First-principles data

[DFT (r2SCAN)] Hf-Nb-Ga compound Hf3Nb2Ga3 in P63/mcm, no. 193: magnetic moment = 0.00 μB/formula unit
[DFT (PBEsol)] lanthanum gold antimonide LaAuSb2 in P4/nmm, no. 129: magnetic moment = 0.00 μB/formula unit
[DFT (r2SCAN)] Ca2Mn2O5 in Pbam (remark: not the ground state): magnetic moment = 8.00 μB/formula unit
[DFT (r2SCAN)] cesium silver sulfide CsAg3S8 in R-3m, no. 166: magnetic moment = 0.00 μB/formula unit
[DFT (r2SCAN)] Ce4Ge5Si2 in Cm, no. 8 (remark: the magnetic order is undecided): magnetic moment = 0.00 μB/formula unit
[r2SCAN+U] lanthanum nickel oxide La2NiO4 in Immm, no. 71: magnetic moment = 0.00 μB/formula unit
[DFT (r2SCAN)] ScHfMn2Co4 in P4/mmm: magnetic moment = 9.57 μB/formula unit
[DFT (PBEsol)] MoRhNi2 in P4/mmm: magnetic moment = 0.42 μB/formula unit
[DFT (r2SCAN)] Pd-Pb compound Pd5Pb in C2/m, no. 12: magnetic moment = 0.00 μB/formula unit
[DFT (r2SCAN)] KLuS2 in P63/mmc: magnetic moment = 0.00 μB/formula unit
[DFT (r2SCAN)] SiPN3 in Pna21: magnetic moment = 0.00 μB/formula unit
[DFT (r2SCAN)] MoCoCu2 in P4/mmm (remark: doubtful: it relaxed to a cell whose proportions differ from the given one's by over 8%; another spin order may be lower): magnetic moment = 3.32 μB/formula unit